## Y2NbRh3 in R-3m
r²SCAN results
electric field gradient Vzz at Y: 3.67 ×10²¹ V/m²
EFG asymmetry parameter η at the Y site: 0.00
electric field gradient Vzz at Nb: -4.31 ×10²¹ V/m²
EFG asymmetry parameter η at the Nb site: 0.00
abs(CQ) for Nb: 33.3 MHz
maximum niobium nuclear quadrupole resonance (NQR) frequency: 5.56 MHz

## calcium orthoborate in R-3c, #167, native Ca interstitial (Ca_i)
r²SCAN with HSE06 band edges results
remark: further charges may be stable
E_ZPL (hole capture, initial charge 0): 4.86 eV
relaxation energy E_rel (hole capture, initial charge 0): 2.32 eV
average phonon energy ⟨ħω⟩ for hole trapping at a defect of charge 0: 88 meV
Huang–Rhys factor (lower bound) for hole capture in the 0 charge state: 26.4
classical NMP hole-capture barrier (initial charge state 0): 0.69 eV
Eem (radiative h⁺ capture, initial charge 0): 2.54 eV